Simulation summary

| crystal | space group | method | result |
|---|---|---|---|
| Sr2CoCuN | P4/mmm | r²SCAN | interband imaginary permittivity ε″ at 3 eV 8.6; interband imaginary permittivity ε″ at 5 eV 3.6 |
| Ta-Ru-Rh compound TaRuRh2 | P4/mmm | r²SCAN | interband imaginary permittivity ε″ at 3 eV 31; interband imaginary permittivity ε″ at 5 eV 12 |
| Ag2Al | Cm | r²SCAN | interband imaginary permittivity ε″ at 0.5 eV 81; interband imaginary permittivity ε″ at 0.75 eV 48; interband imaginary permittivity ε″ at 1 eV 30; interband imaginary permittivity ε″ at 1.25 eV 21; interband imaginary permittivity ε″ at 1.5 eV 19; interband imaginary permittivity ε″ at 2 eV 19 |
| Ta-W compound TaW | Fd-3m | r²SCAN | interband imaginary permittivity ε″ at 0.5 eV 44; interband imaginary permittivity ε″ at 0.75 eV 19; interband imaginary permittivity ε″ at 1 eV 11; interband imaginary permittivity ε″ at 1.25 eV 15; interband imaginary permittivity ε″ at 1.5 eV 20; interband imaginary permittivity ε″ at 2 eV 21 |
| lanthanum tin antimonide (La3SnSb) | Cmmm | r2SCAN+rVV10 | interband imaginary permittivity ε″ at 0.5 eV 59; interband imaginary permittivity ε″ at 0.75 eV 31; interband imaginary permittivity ε″ at 1 eV 19; interband imaginary permittivity ε″ at 1.25 eV 16; interband imaginary permittivity ε″ at 1.5 eV 17; interband imaginary permittivity ε″ at 2 eV 15 |
| Cu4As | I4/m | r²SCAN | interband imaginary permittivity ε″ at 3 eV 12; interband imaginary permittivity ε″ at 5 eV 6.8 |
| palladium indium sulfide (Pd5InS) | P4/mmm | r²SCAN | interband imaginary permittivity ε″ at 0.5 eV 37; interband imaginary permittivity ε″ at 0.75 eV 33; interband imaginary permittivity ε″ at 1 eV 36; interband imaginary permittivity ε″ at 1.25 eV 42; interband imaginary permittivity ε″ at 1.5 eV 40; interband imaginary permittivity ε″ at 2 eV 19 |
| La-Ni-Ag-Sn compound La2Ni3AgSn4 | P-4m2 | r²SCAN | interband imaginary permittivity ε″ at 0.5 eV 50; interband imaginary permittivity ε″ at 0.75 eV 34; interband imaginary permittivity ε″ at 1 eV 22; interband imaginary permittivity ε″ at 1.25 eV 17; interband imaginary permittivity ε″ at 1.5 eV 16; interband imaginary permittivity ε″ at 2 eV 15 |
| Ti-Ir-Cu compound Ti2IrCu | P4/mmm | r²SCAN | interband imaginary permittivity ε″ at 3 eV 15; interband imaginary permittivity ε″ at 5 eV 13 |
| titanium nickel silicide (Ti4NiSi) | P4/mcc | r²SCAN | interband imaginary permittivity ε″ at 0.5 eV 79; interband imaginary permittivity ε″ at 0.75 eV 51; interband imaginary permittivity ε″ at 1 eV 46; interband imaginary permittivity ε″ at 1.25 eV 31; interband imaginary permittivity ε″ at 1.5 eV 26; interband imaginary permittivity ε″ at 2 eV 20 |
| Hf-Pd compound HfPd5 | Cmmm | r²SCAN | interband imaginary permittivity ε″ at 0.5 eV 35; interband imaginary permittivity ε″ at 0.75 eV 35; interband imaginary permittivity ε″ at 1 eV 35; interband imaginary permittivity ε″ at 1.25 eV 30; interband imaginary permittivity ε″ at 1.5 eV 25; interband imaginary permittivity ε″ at 2 eV 22 |
| Cr-Rh compound CrRh4 | I4/m | r²SCAN | interband imaginary permittivity ε″ at 3 eV 22; interband imaginary permittivity ε″ at 5 eV 5.0 |
| yttrium indium hafnium telluride (Y3In3HfTe8) | R-3m | r2SCAN+rVV10 | interband imaginary permittivity ε″ at 0.5 eV 0.32; interband imaginary permittivity ε″ at 0.75 eV 0.16; interband imaginary permittivity ε″ at 1 eV 0.29; interband imaginary permittivity ε″ at 1.25 eV 1.7; interband imaginary permittivity ε″ at 1.5 eV 4.4; interband imaginary permittivity ε″ at 2 eV 6.5 |
| strontium rhodium silicide (Sr3Rh7Si2) | R-3m | r²SCAN | interband imaginary permittivity ε″ at 3 eV 9.9; interband imaginary permittivity ε″ at 5 eV 5.7 |
| Sr-Ir-Pd-Sn compound Sr2IrPd3Sn4 | P-4m2 | r²SCAN | interband imaginary permittivity ε″ at 3 eV 5.0; interband imaginary permittivity ε″ at 5 eV 6.7 |
| Pr-Sn compound Pr3Sn | Pm-3m | r²SCAN | interband imaginary permittivity ε″ at 3 eV 9.5; interband imaginary permittivity ε″ at 5 eV 9.2 |
| CoIr | R-3m | r²SCAN | interband imaginary permittivity ε″ at 3 eV 18; interband imaginary permittivity ε″ at 5 eV 6.5 |
| HfZrRh | P4/mmm | r²SCAN | interband imaginary permittivity ε″ at 3 eV 17; interband imaginary permittivity ε″ at 5 eV 9.2 |
| Au4ZnAl2 | Pbam | r²SCAN | interband imaginary permittivity ε″ at 3 eV 11; interband imaginary permittivity ε″ at 5 eV 4.3 |
| strontium palladium arsenide (SrPd2As2) | P4/nmm | r²SCAN | interband imaginary permittivity ε″ at 3 eV 4.0; interband imaginary permittivity ε″ at 5 eV 6.5 |
| strontium nickel indium germanide (Sr2Ni4InGe3) | P-4m2 | r²SCAN | interband imaginary permittivity ε″ at 3 eV 7.5; interband imaginary permittivity ε″ at 5 eV 6.0 |
| Sc-Pt-Ag-In compound Sc4PtAg2In | R-3m | r²SCAN | interband imaginary permittivity ε″ at 0.5 eV 54; interband imaginary permittivity ε″ at 0.75 eV 33; interband imaginary permittivity ε″ at 1 eV 21; interband imaginary permittivity ε″ at 1.25 eV 17; interband imaginary permittivity ε″ at 1.5 eV 15; interband imaginary permittivity ε″ at 2 eV 12 |
| Ag-Au-In compound Ag7Au3In2 | Cmmm | r²SCAN | interband imaginary permittivity ε″ at 0.5 eV 113; interband imaginary permittivity ε″ at 0.75 eV 55; interband imaginary permittivity ε″ at 1 eV 32; interband imaginary permittivity ε″ at 1.25 eV 17; interband imaginary permittivity ε″ at 1.5 eV 12; interband imaginary permittivity ε″ at 2 eV 6.9 |
| CsCl-type CaTl | Pm-3m | r²SCAN | interband imaginary permittivity ε″ at 0.5 eV 22; interband imaginary permittivity ε″ at 0.75 eV 19; interband imaginary permittivity ε″ at 1 eV 23; interband imaginary permittivity ε″ at 1.25 eV 19; interband imaginary permittivity ε″ at 1.5 eV 13; interband imaginary permittivity ε″ at 2 eV 5.0 |
| Sc4PdGa12 | Im-3m | r²SCAN | interband imaginary permittivity ε″ at 0.5 eV 110; interband imaginary permittivity ε″ at 0.75 eV 66; interband imaginary permittivity ε″ at 1 eV 61; interband imaginary permittivity ε″ at 1.25 eV 49; interband imaginary permittivity ε″ at 1.5 eV 35; interband imaginary permittivity ε″ at 2 eV 25 |
| zinc scandium selenide (ZnSc6Se5) | C2/m | r²SCAN | interband imaginary permittivity ε″ at 3 eV 5.7; interband imaginary permittivity ε″ at 5 eV 8.1 |
| hafnium niobium carbide (HfNbC2) | R-3m | r²SCAN | interband imaginary permittivity ε″ at 3 eV 14; interband imaginary permittivity ε″ at 5 eV 12 |
| Pd4AuTe8 | R-3m | r2SCAN+rVV10 | interband imaginary permittivity ε″ at 0.5 eV 53; interband imaginary permittivity ε″ at 0.75 eV 46; interband imaginary permittivity ε″ at 1 eV 38; interband imaginary permittivity ε″ at 1.25 eV 38; interband imaginary permittivity ε″ at 1.5 eV 27; interband imaginary permittivity ε″ at 2 eV 15 |
| Pr-Ni-Sn compound PrNi2Sn2 | I4/mmm | r²SCAN | interband imaginary permittivity ε″ at 0.5 eV 42; interband imaginary permittivity ε″ at 0.75 eV 19; interband imaginary permittivity ε″ at 1 eV 13; interband imaginary permittivity ε″ at 1.25 eV 12; interband imaginary permittivity ε″ at 1.5 eV 9.4; interband imaginary permittivity ε″ at 2 eV 8.9 |
| La3Cu4Ga7 | C2/m | r²SCAN | interband imaginary permittivity ε″ at 0.5 eV 75; interband imaginary permittivity ε″ at 0.75 eV 49; interband imaginary permittivity ε″ at 1 eV 44; interband imaginary permittivity ε″ at 1.25 eV 38; interband imaginary permittivity ε″ at 1.5 eV 33; interband imaginary permittivity ε″ at 2 eV 23 |
| SrIrPdSi2 | I-4m2 | r²SCAN | interband imaginary permittivity ε″ at 3 eV 8.8; interband imaginary permittivity ε″ at 5 eV 5.3 |
| erbium aluminum silicide (Er2AlSi2) | Immm | r²SCAN | interband imaginary permittivity ε″ at 3 eV 16; interband imaginary permittivity ε″ at 5 eV 9.8 |